formula, symmetry, case, method, result, measured
B1 PbS, -, -, HSE06 hybrid DFT, calculated least direct gap 0.81 eV; calculated band gap with spin-orbit coupling 0.31 eV, "smallest direct gap = 0.41 eV (rocksalt, 300 K, direct), band gap = 0.41 eV (bulk)"
(111̄)-oriented Ag₃P₁₁ surface, Cm, terminated by a half-occupied layer of Ag over AgP, r2SCAN meta-GGA, work function 4.96 eV, -